Pd7Sn intermetallic [#225]; PBEsol+DMFT; Sommerfeld coefficient: 17.144 mJ/(mol K²)